{"compound": "Pt2Er Laves phase", "method": "r²SCAN", "PDOS(EF) of erbium 5d orbitals per eV per atom of Er": 0.54, "PDOS(EF) of platinum 5d orbitals per eV per atom of Pt": 0.27}
{"compound": "Pd2SrGeSi", "space_group": "I4mm", "method": "r²SCAN", "hyperbolic bandwidth [eV]": 0.00, "mean interband ε″ (800–2500 nm)": 23}